DFT results

Compound  Space group  Functional  Remark  top zone-centre optical mode [cm^-1]
InGa<sub>4</sub>P<sub>2</sub>Bi<sub>3</sub>  R3m  DFT-r2SCAN  without LO-TO splitting  337